Simulation summary

Crystal; Space group; Functional; Drude plasma energy ħΩ_p [eV]; Fermi-surface rms average of v_F [×10⁵ m/s]; Bulk resistivity × electron mean free path [×10⁻¹⁶ Ω m²]; Plasma frequency along the direction where it is lowest [eV]; Largest intraband plasma frequency [eV]; Figure of merit ρλ along the optimal transport axis [×10⁻¹⁶ Ω m²]
La4Bi2SeS; Imma, no. 74; r2SCAN+rVV10; 2.80; 5.12; 33.0; 2.76; 2.84; 32.4
In6IrCl10; P-1, no. 2; r2SCAN+rVV10; 1.05; 2.88; 128; 0.07; 1.81; 43.2